Q: What does r2SCAN+rVV10 with HSE06 band edges give for the HgCdO2(11-1) [C2/m]/ScF3(110) [Pm-3m] interface?
A: The valence band lineup (HgCdO2 measured from ScF3) is 4.31 eV and the conduction band lineup (HgCdO2 measured from ScF3) is -2.63 eV.

Q: What does r2SCAN+rVV10 give for Cd4BeSe5 (I-4)?
A: The phonon free energy Fph(50 K) is 28 meV/atom, the phonon free energy Fph(100 K) is 22 meV/atom, the phonon free energy Fph(200 K) is -2 meV/atom, the phonon free energy Fph(298 K) is -37 meV/atom, the phonon free energy Fph(600 K) is -187 meV/atom and the phonon free energy Fph(1000 K) is -445 meV/atom.

Q: What does r²SCAN give for CeCu2NpO2Se2 (P4mm)?
A: The spontaneous magnetization is 0.25 T.

Q: What does r²SCAN give for AlPd6Zn5 (Immm, no. 71)?
A: The ⟨ε2^inter⟩ (800–2500 nm) is 14.

Q: What does r²SCAN give for LiRbS3Zr (Cmcm, no. 63)?
A: The effective mass of holes in the a direction is 0.29 mₑ, the hole eff. mass (c direction) is 0.81 mₑ and the hole effective mass along b is 7.2 mₑ.

Task: estimate the r²SCAN result for Al8Pt3Y3 (C2/m, no. 12).
Answer: small-sphere absorption in water over the 400–700 nm range 15 μm²/μm³ and small-sphere absorption in water over the 700–1350 nm range 4.5 μm²/μm³

Task: estimate the r²SCAN result for La5Ga2Sn2 (Cmce).
Answer: magnetic moment 0.00 Bohr magnetons per atom

Q: What does r²SCAN give for Be2Cr (P63/mmc, no. 194)?
A: The shear modulus is 168 GPa, the Young modulus is 346 GPa, the Poisson's ratio σ is 0.03, the D_calc is 4.09 g/cm3, the bulk modulus of elasticity is 123 GPa and the AU is 0.01.
As measured, it has a density of 4.245 g/cm³ (X-ray density).